Computed values

Calculations on BeNa2SiO4 (Pmn21, orthorhombic) with DFT (r2SCAN) yield a volume of the conventional unit cell of 171.5 Å³, a number of atoms in the cell of 16 and a volume per atom of 10.72 Å³. Calculations on VMnF8 (P21, monoclinic) with r²SCAN+U+rVV10 yield a volume of the conventional unit cell (Z = 2) of 275.4 Å³. Calculations on CoCu3 (Pmmm, orthorhombic) with DFT (PBEsol) yield a volume of the conventional unit cell of 44.38 Å³ and a number of formula units Z of 1. With DFT (PBEsol), we obtain for SnAg4 (I4/m, tetragonal) a volume of the conventional unit cell of 178.1 Å³ and a number of formula units Z of 2. With DFT (r2SCAN), we obtain for SrPdAl3 (I4mm) a volume of the conventional unit cell (Z = 2) of 208.9 Å³ and a volume per atom of 20.89 Å³. With DFT (r2SCAN), we obtain for Ti6GeTe2 (P-62m, hexagonal) a volume of the conventional unit cell (Z = 1) of 161.7 Å³ and a volume per atom of 17.97 Å³. Calculations on Mg5ZnO6 (Amm2) with BLYP+D3(BJ) yield a volume of the conventional unit cell (Z = 2) of 268.5 Å³ and a volume per atom of 11.19 Å³. With rev-vdW-DF2, we obtain for LaBa2N2 (C2/m, monoclinic) a volume of the conventional unit cell (Z = 2) of 267.6 Å³. With r²SCAN+rVV10, we obtain for CdIn4As4S (R3m) a volume of the conventional unit cell (hexagonal axes, Z = 3) of 827.4 Å³ and a volume per atom of 27.58 Å³. Calculations on WV2TiN4 (P3m1, trigonal) with DFT (r2SCAN) yield a volume of the conventional unit cell of 73.87 Å³ and a number of formula units Z of 1. Calculations on NaAg2TlSe2 (P-3m1) with TPSSh yield a volume of the conventional unit cell (Z = 1) of 146.1 Å³. With r²SCAN+rVV10, we obtain for ordered TiPtCuIn0.5Al0.5 (P-4m2, tetragonal) a volume of the conventional unit cell (8 atoms) of 119.2 Å³. Calculations on NiZr2Si (P-1, triclinic) with DFT (r2SCAN) yield a volume of the conventional unit cell of 139.0 Å³ and a number of atoms in the cell of 8. Calculations on Cu8HfSc3 (R3m, rhombohedral) with DFT (r2SCAN) yield a volume of the conventional unit cell (hexagonal axes, Z = 3) of 529.9 Å³ and a volume per atom of 14.72 Å³. With DFT (r2SCAN), we obtain for CuSe (P42/mmc) a volume of the conventional unit cell (Z = 2) of 83.59 Å³. With EAM (force field), we obtain for AuAgPd8 (P2/m, monoclinic) a volume of the conventional unit cell (Z = 1) of 151.3 Å³ and a volume per atom of 15.13 Å³. With DFT (r2SCAN), we obtain for Sr3Bi2O (Pbam) a volume of the conventional unit cell (Z = 4) of 744.0 Å³. With DFT (r2SCAN), we obtain for NiCeSi2 (Cmcm, orthorhombic) a volume of the conventional unit cell (Z = 4) of 273.1 Å³. With DFT (r2SCAN), we obtain for cubic Laves phase Os2Ce a volume of the conventional unit cell of 437.5 Å³ and a number of atoms in the cell of 24. With SevenNet-l3i5 (machine-learned potential), we obtain for Sc5Co4Pb (P4/mmm) a volume of the conventional unit cell (10 atoms) of 172.5 Å³. Calculations on Nd3B2N4 (Immm, orthorhombic) with DFT (r2SCAN) yield a volume of the conventional unit cell of 241.7 Å³, a number of atoms in the cell of 18 and a volume per atom of 13.43 Å³. Calculations on rutile-type RuO2 with DFT-LDA yield a volume of the conventional unit cell (Z = 2) of 60.43 Å³ and a volume per atom of 10.07 Å³. Calculations on B2 MnNi with DFT (PBE) yield a volume of the conventional unit cell (Z = 1) of 25.21 Å³ and a volume per atom of 12.60 Å³. With DFT (r2SCAN), we obtain for Zr3InN (Pm-3m) a volume of the conventional unit cell of 91.65 Å³ and a number of formula units Z of 1.